First-principles data

aluminium oxide (space group R3̄) by PBEsol => volume of the unit cell (hexagonal axes) 272.8 Å³, number of atoms in the cell 30
Nb2WMo3 (space group Cmm2) by r2SCAN => volume of the unit cell 196.8 Å³, number of atoms in the cell 12, volume per atom 16.40 Å³
Pd5AuInSb (space group Amm2) by MS1 => volume of the unit cell 258.6 Å³, number of atoms in the cell 16
Be₄IrAl (space group F4̄3m) by PET-OMAD-S (machine-learned potential) => volume of the unit cell 226.4 Å³, number of atoms in the cell 24
zirconium orthogermanate (space group Cmmm) by rigid-ion Morse (force field) => volume of the unit cell (Z = 2) 132.7 Å³
Ag₂HfTeO₆ (space group Fm3̄m) by r2SCAN => volume of the unit cell (Z = 4) 498.8 Å³
BeZn₂STe₂ (space group P6₃mc) by PBEsol+D3(BJ) => volume of the unit cell 266.9 Å³, number of formula units Z 2, volume per atom 22.24 Å³
SrMnGeSi (space group I4̄m2) by r2SCAN => volume of the unit cell 679.4 Å³, number of formula units Z 8
ZnMo₆S₈ (space group P1) by r2SCAN => volume of the unit cell 275.9 Å³, number of formula units Z 1, volume per atom 18.39 Å³
Lu2Sc2S4Br3Cl (space group Fmm2) by r2SCAN+D3(BJ) => volume of the unit cell 1247 Å³, number of formula units Z 4
YRu2P2 (space group Fmmm) by r2SCAN-L => volume of the unit cell 314.0 Å³, number of atoms in the cell 20
Eu₂Y₂Se₅ (space group I4/mmm) by r2SCAN => volume of the unit cell 494.5 Å³, number of formula units Z 2, volume per atom 27.47 Å³
Ca₃HgTi₄O₁₂ (space group P4₂2₁2) by r2SCANh => volume of the unit cell (Z = 2) 448.4 Å³, volume per atom 11.21 Å³
orthorhombic tridymite (silicon(IV) oxide) (space group C222₁) by WC => volume of the unit cell (Z = 8) 336.4 Å³
B₄N₃P (space group P3m1) by PET-OMat-S (machine-learned potential) => volume of the unit cell (Z = 1) 57.50 Å³
La₂Pt₃AuGe₄ (space group P4̄m2) by r2SCAN => volume of the unit cell (Z = 1) 197.9 Å³
Cd₃SeTe₂ (space group Cm) by Stillinger-Weber (force field) => volume of the unit cell (24 atoms) 762.8 Å³, volume per atom 31.78 Å³
AuSCl (space group P1̄) by r2SCAN+rVV10 => volume of the unit cell (6 atoms) 141.2 Å³
CrTiN₂ (space group Cm) by MACE-MPA-0 (machine-learned potential) => volume of the unit cell (8 atoms) 71.09 Å³
K₂ScTlBr₆ (space group R3) by PET-MAD-S 1.6+D3(BJ) (machine-learned potential) => volume of the unit cell (hexagonal axes) 2113 Å³, number of formula units Z 6, volume per atom 35.21 Å³
TaWSe₄ (space group P6̄m2) by PBE+D3(BJ) => volume of the unit cell (6 atoms) 122.9 Å³
NiH₆I₂ (space group C2/m) by r2SCAN+rVV10 => volume of the unit cell (Z = 2) 328.3 Å³
Ni2Ge (space group P63/mmc) by PET-OMAD-S (machine-learned potential) => volume of the unit cell 68.47 Å³, number of atoms in the cell 6
ZnIn₂SnP₄ (space group Fmm2) by PET-OMat-S (machine-learned potential) => volume of the unit cell (Z = 4) 794.4 Å³, volume per atom 24.82 Å³
Zn₂MnNpO₆ (space group R3̄) by r2SCAN+U => volume of the unit cell (hexagonal axes, Z = 3) 360.0 Å³
PbIn2Zr2S4 (space group P-3m1) by r2SCAN+rVV10 => volume of the unit cell 221.1 Å³, number of atoms in the cell 9, volume per atom 24.57 Å³
Pd₂Au₇ (space group C2/m) by r2SCAN => volume of the unit cell 304.0 Å³, number of formula units Z 2
VTaGe₄ (space group C2/m) by PET-MAD-S 1.6 (machine-learned potential) => volume of the unit cell (12 atoms) 182.6 Å³
Sr2TaSbO6 (space group R-3) by r2SCAN => volume of the unit cell (hexagonal axes) 430.8 Å³, number of formula units Z 3, volume per atom 14.36 Å³
AgBaF₄ (space group I4/mcm) by r2SCAN => volume of the unit cell (24 atoms) 424.1 Å³
Li₅Ga₂ (space group R3̄m) by r2SCAN => volume of the unit cell (hexagonal axes) 328.0 Å³, number of atoms in the cell 21
RbTaOBr₄ (space group C2) by HSE06+D3(BJ) => volume of the unit cell (14 atoms) 378.6 Å³